Calculated properties

r2SCAN meta-GGA gives Pd3Te (palladium telluride) (space group I-4) a cell volume (32 atoms) of 556.8 Å³.
WC predicts that In4Al2AsPSb4 (space group C2) has a cell volume of 728.9 Å³ and a number of atoms in the cell of 24.
r2SCAN meta-GGA gives Sc5Sb2P (space group Pnma) a cell volume of 690.6 Å³ and a number of atoms in the cell of 32.
r2SCAN meta-GGA gives BaPb2Sc4O9 (space group R-3m) a cell volume (hexagonal axes) of 681.3 Å³, a number of formula units Z of 3 and a volume per atom of 14.19 Å³.
DFT (PBEsol) gives GeSn3TeSe3 (space group Amm2) a cell volume of 421.9 Å³ and a number of atoms in the cell of 16.
SevenNet-0+D3(BJ) (machine-learned potential) predicts that MgSiO3 (space group P2_1/m) has a cell volume (10 atoms) of 110.4 Å³.
PET-OMAD-S+D3(BJ) (machine-learned potential) predicts that MoSSe (space group P-6m2) has a cell volume of 104.5 Å³ and a number of formula units Z of 2.
PET-OMat-S (machine-learned potential) predicts that beta-tin Si has a cell volume of 61.22 Å³ and a number of atoms in the cell of 4.
SevenNet-l3i5 (machine-learned potential) gives Ba2Ag6As5 (space group I4/mmm) a cell volume (Z = 2) of 609.4 Å³ and a volume per atom of 23.44 Å³.
r2SCAN meta-GGA predicts that Rb2ThF7 (rubidium thorium fluoride) (space group C2/c) has a cell volume (40 atoms) of 672.0 Å³ and a volume per atom of 16.80 Å³.
r2SCAN meta-GGA gives Ge4SiO4TeSe5 (space group P-4) a cell volume of 874.8 Å³ and a number of formula units Z of 2.
BEEF-vdW predicts that SnF4 (tin fluoride) (space group I4/mmm) has a cell volume (10 atoms) of 148.8 Å³.
EAM (force field) gives intermetallic TiMo6 (space group Fmmm) a cell volume of 444.0 Å³ and a number of atoms in the cell of 28.
MACE-MPA-0 (machine-learned potential) predicts that SrBaZr2O6 (strontium barium zirconium oxide) (space group Fm-3m) has a cell volume of 604.1 Å³ and a number of atoms in the cell of 40.
DFT (PBE) gives TaSe4 (tantalum selenide) (space group P4/mcc) a cell volume (10 atoms) of 233.6 Å³.
r2SCAN meta-GGA predicts that Zr3AlO (zirconium aluminum oxide) (space group Cmcm) has a cell volume of 344.9 Å³ and a number of atoms in the cell of 20.